With PBEsol, we obtain for AlGaIn2O6 (P-6m2) an electron effective mass of 0.23 m_e.
With r²SCAN+U, we obtain for clinopyroxene NaGe2VO6 (T = 600 K) a lattice thermal conductivity within one 100 nm grain (a) of 2.0 W/(m K), a lattice thermal conductivity within one 100 nm grain (b) of 2.2 W/(m K) and a lattice thermal conductivity within one 100 nm grain (c) of 3.0 W/(m K).